DFT results

| formula | symmetry | functional | energy of formation [eV per atom] |
|---|---|---|---|
| rhombohedral Mg₁₅Ni₁₄O₃₂ | No. 155 | r2SCAN+U | -2.05 |
| tetragonal Ag₉Au₂Sn | No. 123 | r2SCAN meta-GGA | -0.02 |
| tetragonal CaMg₆Y | No. 123 | r2SCAN meta-GGA | -0.05 |
| monoclinic Ba₅Ag₂As₂S | No. 12 | r2SCAN+rVV10 | -1.09 |
| CaPd6Bi | P4/mmm | r2SCAN meta-GGA | -0.40 |
| tetragonal BaHgAsH | No. 129 | DFT-LDA | -0.73 |
| rhombohedral CaAgSeBr | No. 166 | r2SCAN+D3(BJ) | -1.56 |
| monoclinic GaAl₂B₂N₅ | No. 8 | MACE-MPA-0 (machine-learned potential) | -0.92 |
| orthorhombic HfNb₂ | No. 63 | PET-OMat-S (machine-learned potential) | 0.05 |
| monoclinic Lu₆P₃As₂Bi | No. 12 | DFT (PBEsol) | -1.37 |
| MnRu4Ga3 | I4/mmm | r2SCAN meta-GGA | -0.34 |
| hexagonal TiWInC | No. 187 | DFT-LDA | -0.43 |